Formula & Space group & Functional & Result \\
\hline
CaAgSi & Imm2, no. 44 & r2SCAN & unit cell volume 246.1 Å³; number of formula units Z 4; volume per atom 20.51 Å³ \\
AgAl & R$\bar{3}$m, no. 166 & LDA & cell volume (hexagonal axes) 93.83 Å³; number of atoms in the cell 6 \\
Si$_{2}$P$_{2}$O & Cmc2$_{1}$, no. 36 & PBE & volume of the unit cell 379.4 Å³; number of formula units Z 4 \\
MgVO$_{3}$ & R3c, no. 161 & r2SCAN & unit-cell volume (hexagonal axes) 294.9 Å³; number of atoms in the cell 30 \\
CsRbAsBr$_{5}$ & Imm2, no. 44 & BLYP & volume of the unit cell (16 atoms) 724.5 Å³; volume per atom 45.28 Å³ \\
Ru$_{2}$B & Pnnm, no. 58 & HSE06 & conventional cell volume (Z = 2) 68.76 Å³ \\
strontium disilicide & P$\bar{3}$m1, no. 164 & PBEsol & conventional cell volume (Z = 1) 68.22 Å³ \\
Hg$_{3}$Se$_{2}$Te & P3m1, no. 156 & MS-B86bl & unit cell volume 190.6 Å³; number of formula units Z 1 \\
Ge$_{4}$SPoTe$_{2}$ & Fmm2, no. 42 & PET-MAD-S 1.6 (machine-learned potential) & volume of the conventional unit cell (Z = 4) 872.5 Å³ \\
CdPbHg$_{6}$Se$_{8}$ & Pm, no. 6 & revTPSS & cell volume (Z = 1) 496.0 Å³ \\
In$_{2}$ZrBr$_{6}$ & P2$_{1}$/c, no. 14 & r2SCAN+rVV10 & cell volume (Z = 2) 574.0 Å³ \\
EuGe2-type calcium disilicide & - & PBE & unit cell volume (Z = 1) 64.70 Å³ \\